Calculated properties

At the PET-OMAD-S (machine-learned potential) level, Ga<sub>5</sub>SeS<sub>4</sub> (No. 71) shows a cell volume per atom of 18.1 Å³ per atom.
At the HSE06 level, Sn on Hf's site next to Sn on Hf's site in monoclinic HfO2 (P21/c) shows a pair binding energy for Sn<sub>Hf</sub> (q = 0) + Sn<sub>Hf</sub> (q = +1) → (Sn<sub>Hf</sub>-Sn<sub>Hf</sub>) (q = +1) (energy released on pairing) of 0.08 eV, a pair binding energy for Sn<sub>Hf</sub> (q = 0) + Sn<sub>Hf</sub> (q = 0) → (Sn<sub>Hf</sub>-Sn<sub>Hf</sub>) (q = 0) (energy released on pairing) of 0.04 eV and a pair binding energy for Sn<sub>Hf</sub> (q = -2) + Sn<sub>Hf</sub> (q = 0) → (Sn<sub>Hf</sub>-Sn<sub>Hf</sub>) (q = -2) (energy released on pairing) of 0.22 eV.
According to r2SCAN+rVV10 shifted to the HSE06 gap, Ag<sub>2</sub>AlSbSe<sub>4</sub> (No. 1) has a refractive index in the long-wavelength limit of 2.99, a clamped-ion dielectric permittivity ε(∞) of 8.91, a real refractive index (589 nm) of 3.69, a long-wavelength birefringence of 0.490, an optical anisotropy Δn (589 nm) of 0.905 and a threshold energy for direct absorption of 1 per micrometer of 1.74 eV.
According to r2SCAN, K<sub>8</sub>SrCaW<sub>4</sub>ReO<sub>20</sub>(AsO<sub>4</sub>) (No. 1) has a cell volume per atom of 18.8 Å³ per atom.